Calculated properties

[r2SCAN meta-GGA] La-Yb compound La3Yb (space group I4/mmm, No. 139): unit cell volume (8 atoms) = 294.2 Å³, volume per atom = 36.78 Å³
[DFT (PBEsol)] Sr2HfPbO6 (strontium hafnium lead oxide) (space group R3, No. 146): unit cell volume (hexagonal axes, 30 atoms) = 423.0 Å³